compound & space group & theory & result \\
\hline
MnNi$_5$ & Cmmm & r²SCAN & cell volume V 131.5 Å³; number of formula units Z 2 \\
YMgSn & I4/mmm & r²SCAN & cell volume V (Z = 4) 307.0 Å³ \\
Pb$_2$TiNbO$_6$ & P4/mmm & PBE & cell volume V (10 atoms) 130.8 Å³; volume per atom 13.08 Å³ \\
KBaTaNb$_4$O$_9$ & P4mm & r²SCAN & cell volume V 209.6 Å³; number of atoms in the cell 16 \\
Gd3Co2Ni7 & R-3m & PBE+U & cell volume V (hexagonal axes, 36 atoms) 528.8 Å³ \\
LaRu$_2$SiP & I4mm & PET-OMat-S (machine-learned potential) & cell volume V 175.3 Å³; number of formula units Z 2; volume per atom 17.53 Å³ \\
Cd4Se2STe & I-42m & r²SCAN & cell volume V 472.0 Å³; number of formula units Z 2 \\
La$_4$P$_3$Se & Cmmm & r2SCAN+rVV10 & cell volume V (16 atoms) 443.8 Å³ \\
GaAl3AsP2Bi & Cm & r2SCAN+D3(BJ) & cell volume V (16 atoms) 373.3 Å³ \\
Zr$_2$ReTe$_6$ & C2/m & rev-vdW-DF2 & cell volume V 500.6 Å³; number of formula units Z 2; volume per atom 27.81 Å³ \\
ZrAl3-type Pd$_3$In & I4/mmm & MS2 & cell volume V (Z = 4) 250.8 Å³ \\
CaRh$_2$In$_9$ & P6/mmm & r²SCAN & cell volume V (Z = 1) 286.0 Å³; volume per atom 23.83 Å³ \\